At the r2SCAN+rVV10 shifted to the HSE06 gap level, triclinic C<sub>20</sub>H<sub>24</sub>CdCl<sub>2</sub>N<sub>4</sub>O<sub>10</sub> (space group No. 2) shows a refractive index at 589 nm at 46° to the c axis of 1.58, a n(589 nm) at 25° from the b axis of 1.82 and a n (λ = 589 nm, E at 33° to a) of 2.35.

According to r²SCAN, tetragonal Pd<sub>5</sub>PtCu<sub>4</sub> (space group No. 123) has a density of states at the Fermi energy including spin-orbit interaction of 0.85 per eV per atom.

According to r²SCAN, BaAsF5 (space group P-1) (at 300 K) has a phonon frequency below which 50% of the heat is carried of 42 cm⁻¹ and a phonon frequency below which 90% of the heat is carried of 238 cm⁻¹.

According to r²SCAN, orthorhombic Fe<sub>2</sub>CoSn<sub>3</sub> (space group No. 65) has an optical dielectric constant (real part, 633 nm) of -5.1 and an Im(ε) at 633 nm of 13.

According to HSE, a (100)-oriented surface of orthorhombic BaMgY<sub>2</sub>O<sub>5</sub> (space group No. 71) (film thickness 7.5 Å) has a surface ionization energy of 4.89 eV.

According to r²SCAN, SrCu2GeSe4 (space group Ama2) has a modulus of the copper nuclear quadrupole coupling e²Qq/h of 10.4 MHz, a highest pure quadrupole resonance frequency of copper of 5.66 MHz, a principal EFG component V<sub>zz</sub> at the Ge site of -1.80 ×10²¹ V/m², an EFG asymmetry (Ge) of 0.16, a modulus of the germanium nuclear quadrupole coupling e²Qq/h of 8.53 MHz and a highest pure quadrupole resonance frequency of germanium of 1.42 MHz.

At the r²SCAN level, orthorhombic Ca<sub>2</sub>Au<sub>3</sub>Al<sub>4</sub>Ge<sub>2</sub> (space group No. 65) shows a d<sub>NN</sub>(Ge–Ge) of 2.50 angstrom, a closest Au–Ge contact distance of 2.52 angstrom, a closest Au–Al contact distance of 2.57 angstrom and a closest Ca–Ge contact distance of 3.21 angstrom.

At the r²SCAN level, tetragonal Sr<sub>2</sub>Y<sub>2</sub>Si<sub>2</sub>O (space group No. 139) shows a principal EFG component V<sub>zz</sub> at the Sr site of 0.58 ×10²¹ V/m², an EFG asymmetry (Sr) of 0.00, a modulus of the strontium nuclear quadrupole coupling e²Qq/h of 4.30 MHz, a highest pure quadrupole resonance frequency of strontium of 0.717 MHz, a principal EFG component V<sub>zz</sub> at the Y site of -4.75 ×10²¹ V/m² and an EFG asymmetry (Y) of 0.39.